Calculations on Ti$_2$Al$_2$Sr$_4$O$_{11}$ (space group I4/mmm) with DFT-r2SCAN yield a volume of the unit cell of 454.1 Å³, a number of formula units Z of 2 and a volume per atom of 11.95 Å³.
With MACE-MPA-0 (machine-learned potential), we obtain for SnZr$_2$La (space group Cmcm) a volume of the unit cell of 446.1 Å³ and a number of atoms in the cell of 16.
Calculations on InCu$_3$Mg$_3$ (space group R$\bar{3}$m) with DFT-PBEsol yield a volume of the unit cell (hexagonal axes) of 362.6 Å³, a number of formula units Z of 3 and a volume per atom of 17.27 Å³.
With DFT-r2SCAN, we obtain for CoScSi$_3$ (space group Cmmm) a volume of the unit cell (Z = 4) of 301.0 Å³.